Calculated properties

BaBi2O4 [C2/m], Ni on Bi's site, site 4i at 0.43 0 0.74 by HSE06 => (0/+) charge transition level above the VBM 0.68 eV, (0/+) charge transition level below the CBM 3.04 eV, (−/0) charge transition level above the VBM 1.56 eV, (−/0) charge transition level below the CBM 2.16 eV
o-hafnium(IV) oxide [Pca21], Sc–Mg defect pair (Sc(Hf)–Mg(Hf)) by HSE06 => (−/0) charge transition level above the VBM 0.87 eV, (−/0) charge transition level below the CBM 5.21 eV, (3−/−) charge transition level above the VBM 1.69 eV, (3−/−) charge transition level below the CBM 4.39 eV
Mg6CdZnO8 [P4/mmm], V on Mg's site, site 1b at 0 0 0.5 by HSE06 => (+/2+) charge transition level above the VBM 0.10 eV, (+/2+) charge transition level below the CBM 2.87 eV, (0/+) charge transition level above the VBM 1.67 eV, (0/+) charge transition level below the CBM 1.30 eV
CdSbP [C2], Cd vacancy, site 2b at 0 0.31 0.5 by r2SCAN+rVV10 with HSE06 band edges (remark: further charges may be stable) => (2−/0) charge transition level above the VBM 0.20 eV, (2−/0) charge transition level below the CBM 0.51 eV
tetragonal GaHg2CuS4 [I-4], Li atom occupying a Hg lattice site, 2c site (0, 0.5, 0.25) by r2SCAN with HSE06 band edges => (−/0) charge transition level above the VBM 0.02 eV, (−/0) charge transition level below the CBM 0.95 eV
triclinic BiY3O7 [P-1], Y self-interstitial by HSE06 => (+/3+) charge transition level above the VBM 1.59 eV, (+/3+) charge transition level below the CBM 1.46 eV
monoclinic Al2Cs3Sb3 [P21/m], Sb antisite on the Al site by HSE06 (remark: further charges may be stable) => (−/0) charge transition level above the VBM 1.17 eV, (−/0) charge transition level below the CBM 0.08 eV, (2−/−) charge transition level above the VBM 1.25 eV, (2−/−) charge transition level below the CBM 0.00 eV
alpha-Ga4GeO8 [C2/m], Mg atom occupying a Ga lattice site, atomic position 4i: 0.24, 0, 0.64 by r2SCAN with HSE06 band edges (remark: further charges may be stable) => (−/0) charge transition level above the VBM 1.41 eV, (−/0) charge transition level below the CBM 2.84 eV
2H-WSe2 [P63/mmc], N on Se's site by HSE06 (remark: at or just beyond a band edge in HSE06) => (0/+) charge transition level above the VBM -0.05 eV, (0/+) charge transition level below the CBM 1.50 eV
tetragonal La4Si2O7S3 [I41/amd], interstitial H by r2SCAN with HSE06 band edges => (−/+) charge transition level above the VBM 2.51 eV, (−/+) charge transition level below the CBM 1.24 eV
monoclinic tantalum oxide nitride (TaON) [C2/m], Nd atom occupying a Ta lattice site, atomic position 4i: 0.1, 0, 0.21 by r2SCAN with HSE06 band edges (remark: 4f levels left out) => (0/+) charge transition level above the VBM 1.10 eV, (0/+) charge transition level below the CBM 2.28 eV, (2−/0) charge transition level above the VBM 1.58 eV, (2−/0) charge transition level below the CBM 1.80 eV
β-trisilicon tetranitride [P63/m], O–C defect pair (O(i)–C(N)) by PBE0 (remark: the host may rearrange around C_N–O_i(-3)) => (3−/−) charge transition level above the VBM 4.52 eV
triclinic In2O5P [P-1], vacancy on the O sublattice, atomic position 2i: 0.26, 0.99, 0.04 by DD-RSH-CAM (remark: further charges may be stable) => (0/2+) charge transition level above the VBM 2.49 eV, (0/2+) charge transition level below the CBM 1.82 eV
tetragonal ordered Ge0.5Si0.5S2 [I-4], vacancy on the Si sublattice by r2SCAN with HSE06 band edges (remark: further charges may be stable) => (0/2+) charge transition level above the VBM 0.94 eV, (0/2+) charge transition level below the CBM 2.64 eV, (2−/0) charge transition level above the VBM 2.56 eV, (2−/0) charge transition level below the CBM 1.02 eV
orthorhombic bismuthyl iodate (BiO(IO3)) [Pca21], vacancy on the O sublattice, 4a (0.12, 0.22, 0.39) by HSE06 (remark: further charges may be stable) => (0/2+) charge transition level above the VBM 1.56 eV, (0/2+) charge transition level below the CBM 1.99 eV
monoclinic VTaO5 [P21/c], W atom occupying a Ta lattice site, reduced coordinates (0.06, 0.25, 0.36), position 4e by HSE06 (remark: further charges may be stable) => (0/+) charge transition level above the VBM 3.23 eV, (0/+) charge transition level below the CBM 0.37 eV, (−/0) charge transition level above the VBM 3.55 eV, (−/0) charge transition level below the CBM 0.06 eV